{"compound": "CoPtO2", "space_group": "R-3m", "method": "r2SCAN+U", "pressure coefficient dω/dp of the highest optical phonon [cm-1/GPa]": 3.9, "−d ln ω_max/d ln V": 1.34, "lowest Grüneisen parameter among modes from 50 cm-1 upward": 0.5, "bulk modulus (K) [GPa]": 254}
{"compound": "Ag6TaF12", "space_group": "R-3", "method": "DFT-r2SCAN", "pressure coefficient dω/dp of the highest optical phonon [cm-1/GPa]": 2.5, "−d ln ω_max/d ln V": 0.16, "lowest Grüneisen parameter among modes from 50 cm-1 upward": -1.6, "bulk modulus (K) [GPa]": 45}
{"compound": "perovskite BaZrS3", "space_group": "Pnma", "method": "r2SCAN+rVV10", "pressure coefficient dω/dp of the highest optical phonon [cm-1/GPa]": 6.8, "−d ln ω_max/d ln V": 1.24, "lowest Grüneisen parameter among modes from 50 cm-1 upward": 0.8, "bulk modulus (K) [GPa]": 78}
{"compound": "CuAl2-type BMn₂", "method": "DFT-r2SCAN", "remark": "In frozen waves, with the same functional and other k-points, the mode nearest to the one at 592 cm⁻¹ lies at 619, so that frequency is doubtful", "pressure coefficient dω/dp of the highest optical phonon [cm-1/GPa]": 3.5, "−d ln ω_max/d ln V": 1.33, "lowest Grüneisen parameter among modes from 50 cm-1 upward": 0.91, "bulk modulus (K) [GPa]": 222}